{"compound": "Ba2Pd4AlSn", "space_group": "P-3m1", "method": "r²SCAN", "barium 5d density of states at the Fermi energy per eV per barium atom": 0.48, "palladium 4d density of states at the Fermi energy per eV per palladium atom": 0.25, "aluminum 3p density of states at the Fermi energy per eV per aluminum atom": 0.67, "tin 5s density of states at the Fermi energy per eV per tin atom": 0.042, "tin 5p density of states at the Fermi energy per eV per tin atom": 0.85}
{"compound": "La3RhPd", "space_group": "P21/c", "method": "r²SCAN", "lanthanum 5d density of states at the Fermi energy per eV per lanthanum atom": 0.99, "lanthanum 4f density of states at the Fermi energy per eV per lanthanum atom": 0.083, "rhodium 4d density of states at the Fermi energy per eV per rhodium atom": 0.21, "palladium 4d density of states at the Fermi energy per eV per palladium atom": 0.099}
{"compound": "Sr2AgZn5", "space_group": "Cmcm", "method": "r²SCAN", "strontium 4d density of states at the Fermi energy per eV per strontium atom": 0.80, "silver 4d density of states at the Fermi energy per eV per silver atom": 0.027, "zinc 3d density of states at the Fermi energy per eV per zinc atom": 0.006}
{"compound": "ordered YNi2Ge0.5Si1.5", "space_group": "P-4m2", "method": "r²SCAN", "yttrium 4d density of states at the Fermi energy per eV per yttrium atom": 0.60, "nickel 3d density of states at the Fermi energy per eV per nickel atom": 0.50, "germanium 4s density of states at the Fermi energy per eV per germanium atom": 0.019, "germanium 4p density of states at the Fermi energy per eV per germanium atom": 0.20, "silicon 3p density of states at the Fermi energy per eV per silicon atom": 0.34}
{"compound": "ZrTi2Ni3PdAs4", "space_group": "Pm", "method": "r²SCAN", "zirconium 4d density of states at the Fermi energy per eV per zirconium atom": 0.25, "titanium 3d density of states at the Fermi energy per eV per titanium atom": 0.43, "nickel 3d density of states at the Fermi energy per eV per nickel atom": 0.18, "palladium 4d density of states at the Fermi energy per eV per palladium atom": 0.080, "arsenic 4s density of states at the Fermi energy per eV per arsenic atom": 0.005, "arsenic 4p density of states at the Fermi energy per eV per arsenic atom": 0.063}
{"compound": "ScZr5In3", "space_group": "P63/mcm", "method": "r²SCAN", "scandium 3d density of states at the Fermi energy per eV per scandium atom": 0.61, "zirconium 4d density of states at the Fermi energy per eV per zirconium atom": 1.15, "indium 5s density of states at the Fermi energy per eV per indium atom": 0.020, "indium 5p density of states at the Fermi energy per eV per indium atom": 0.18}
{"compound": "TiFe3C", "space_group": "Pm-3m", "method": "r²SCAN", "titanium 3d density of states at the Fermi energy per eV per titanium atom": 0.37, "iron 3d density of states at the Fermi energy per eV per iron atom": 0.58, "carbon 2p density of states at the Fermi energy per eV per carbon atom": 0.030}
{"compound": "Sc2Zr3Ni2", "space_group": "C2/m", "method": "r²SCAN", "scandium 3d density of states at the Fermi energy per eV per scandium atom": 1.02, "zirconium 4d density of states at the Fermi energy per eV per zirconium atom": 0.99, "nickel 3d density of states at the Fermi energy per eV per nickel atom": 0.38}
{"compound": "Sr3Rh4As4", "space_group": "Pmmm", "method": "r²SCAN", "strontium 4d density of states at the Fermi energy per eV per strontium atom": 0.24, "rhodium 4d density of states at the Fermi energy per eV per rhodium atom": 0.57, "arsenic 4s density of states at the Fermi energy per eV per arsenic atom": 0.015, "arsenic 4p density of states at the Fermi energy per eV per arsenic atom": 0.41}
{"compound": "Ca6Au2S", "space_group": "P21/c", "method": "r²SCAN", "calcium 3d density of states at the Fermi energy per eV per calcium atom": 0.54, "gold 5d density of states at the Fermi energy per eV per gold atom": 0.031, "sulfur 3p density of states at the Fermi energy per eV per sulfur atom": 0.068}
{"compound": "Sc5Co4Rh", "space_group": "P4/mmm", "method": "r²SCAN", "scandium 3d density of states at the Fermi energy per eV per scandium atom": 0.24, "cobalt 3d density of states at the Fermi energy per eV per cobalt atom": 0.12, "rhodium 4d density of states at the Fermi energy per eV per rhodium atom": 0.17}
{"compound": "ScHf2P", "space_group": "Cmcm", "method": "r²SCAN", "scandium 3d density of states at the Fermi energy per eV per scandium atom": 0.55, "hafnium 5d density of states at the Fermi energy per eV per hafnium atom": 0.61, "phosphorus 3p density of states at the Fermi energy per eV per phosphorus atom": 0.052}